DFT results

* CdLiCsTe₂ in #119: RS-DDH calculated band gap 2.54 eV
* VSi in #198: DFT (r2SCAN) electrons per atom (filled shells, V 3d) 4.1, band centre from the Fermi level (filled shells, V 3d) -1.82 eV, electrons per atom (filled shells, Si 3p) 2.9, band centre from the Fermi level (filled shells, Si 3p) -3.64 eV
* ZrPbTl₂S₄ in #15: r2SCAN+rVV10 vibrational free energy (50 K) 24 meV/atom, vibrational free energy (100 K) 17 meV/atom, vibrational free energy (200 K) -10 meV/atom, vibrational free energy (298 K) -48 meV/atom, vibrational free energy (600 K) -209 meV/atom, vibrational free energy (1000 K) -481 meV/atom
* VNi3 on Ge(111): r2SCAN with HSE06 band edges (remark: this method failed its lab check) electron barrier 0.63 eV, hole barrier 0.02 eV
* TiN(100) (Fm-3m)/Cu(111) (Fm-3m): r2SCAN+rVV10 work of separation 1.82 J/m², shortest distance across 2.11 Å, contact potential -2.09 eV
* SnAu₃Mg₂Y₃ in #38: DFT (r2SCAN) mean Bader charge (Y) 1.70 e, mean Bader charge (Mg) 1.47 e, mean Bader charge (Au) -2.46 e, mean Bader charge (Sn) -0.67 e
* HgZn₂CdSeTe₃ in #8, +2% biaxial strain in the (001) plane: sX-LDA calculated smallest direct gap 0.920 eV
* Sc₆CuI₁₀ in #2: r2SCAN+rVV10 states at Fermi level with spin-orbit coupling 0.50 per eV per atom
* Al₄Li₉ in #12: DFT (r2SCAN) states at the Fermi level per eV per atom of its element (Al 3p) 0.44
* Al₂ZnCo₃ in #123: DFT (r2SCAN) elastic constant (C11) 284 GPa, elastic constant (C12) 100 GPa, elastic constant (C13) 96.8 GPa, elastic constant (C33) 205 GPa, elastic constant (C44) 155 GPa, elastic constant (C66) 151 GPa
* orthorhombic CuTe: r2SCAN+rVV10 elongation of the equilibrium shape 1.74, flatness of the equilibrium shape 2.19, share of the equilibrium shape on its main form of face 50 %, mean surface energy of the equilibrium shape 0.34 J/m², formation energy of a 5 nm particle 0.006 eV per atom, sphericity of the equilibrium shape 0.76
* C₇H₉N₂NaO₆ in #2: r2SCAN+rVV10 volume 9.1 Å³/atom
* BTe in #166, electrons: r2SCAN+SOC Seebeck coefficient at 300 K (doping 1e+18 per cm³) -494 μV/K, Seebeck coefficient at 300 K (doping 1e+19 per cm³) -303 μV/K, Seebeck coefficient at 300 K (doping 1e+20 per cm³) -164 μV/K, Seebeck coefficient at 300 K (doping 1e+21 per cm³) -73 μV/K
* BiYO₄ in #141, -2.4% biaxial strain in the (001) plane: DFT (r2SCAN) mean electron mass 0.30 m_e
* Zr₈Y in #139: DFT (r2SCAN) resistivity times mean free path along worst axis 10.1 ×10⁻¹⁶ Ω m²
* SrCaAgMg in P21/m: DFT (r2SCAN) volume 32.1 Å³/atom
* Sn₅In₂Ti₄Ge in #8: LAK (remark: doubtful: it includes the strain energy of another functional's geometry) energy of formation 0.00 eV/atom
* Zn₂Pd₃Sc₄ in #12: DFT (r2SCAN) permittivity at 633 nm (ε1) -0.75, permittivity at 633 nm (ε2) 13
* Fe₅MnNb₂B₂ in #127: DFT (r2SCAN) energy of formation -0.16 eV/atom
* α-O in #12, +2% uniaxial strain along [010], other dimensions held: r2SCAN+D3(BJ) (remark: doubtful: a reported test of magnetic order or of stability may not show what is said of it) net moment 1.00 μB/atom
* Ga₅NiSr₂Si in #51: DFT (r2SCAN) energy of formation -0.50 eV/atom
* TiAl3 in Fmmm: hybrid DFT (HSE06) calculated band gap 0.00 eV; vs experimental value: TiAl3 (phase not stated): band gap 0 eV (metallic, no gap)
* Ti₂AlC(0001) (P6₃/mmc)/Si₃N₄(10-10) (P31c): r2SCAN+rVV10 (remark: this method failed a lab check: work of separation) work of separation 4.75 J/m²
* A15 GaMo₃: DFT (r2SCAN) highest mode slope 3.3 cm-1/GPa, highest mode Gruneisen parameter 2.92, least Gruneisen parameter of modes from 50 cm-1 1.4, bulk modulus 242 GPa
* SnAlCsF₆ in #8: DFT (r2SCAN) nearest neighbours (Al–F) 1.74 Å, nearest neighbours (Sn–F) 2.22 Å, nearest neighbours (Cs–F) 2.98 Å
* PtSr₂N₂ in #139: DFT (r2SCAN) calculated band gap 0.35 eV
* VSi₂C₃ in #8: SevenNet-l3i5 (machine-learned potential) shear modulus (Hill average) 81.16 GPa, Young's modulus (Hill average) 215.8 GPa, energy relative to the Cmc21 order with 44% unlike pairs -8.123 meV/atom, Poisson's ratio (Hill average) 0.329, longitudinal speed of sound in a polycrystal 9.324 km/s, transverse speed of sound in a polycrystal 4.704 km/s
* ZrLi₃Cl₇ in #8: hybrid DFT (HSE06) calculated least direct gap 4.61 eV, calculated band gap with spin-orbit coupling 4.60 eV
* NaMn(SCN)₃·3H₂O in #147: r2SCAN+rVV10 shifted to the HSE06 gap refractive index at 589 nm (across c) 1.93, refractive index at 589 nm (along c) 1.72
* gamma-NiZrH₃: DFT (r2SCAN) colour CIELAB (L*) 71, colour CIELAB (a*) 1, colour CIELAB (b*) 2, colour CIELAB (C*) 2
* alpha-SrSiO₃ in #15: r2SCAN+rVV10 calculated band gap 5.25 eV
* NiAsO₄ in #109: r2SCAN+U and HSE06 static permittivity 21.1